Simulation summary

formula	symmetry	experimental value	theory	result
Xe	#225	Xe (solid): band gap = 9.3 eV (at normal density)	HSE12+SOC	calculated bandgap 7.27 eV
WMo2Se2S4	#156	-	r2SCAN+rVV10	5d-projected electron count per W site in the occupied bands 4.9; 4d-projected electron count per Mo site in the occupied bands 5.2; occupied Mo 4d band center relative to the valence band maximum -3.28 eV; 4p-projected electron count per Se site in the occupied bands 4.2; occupied Se 4p band center relative to the valence band maximum -3.34 eV; 3p-projected electron count per S site in the occupied bands 4.3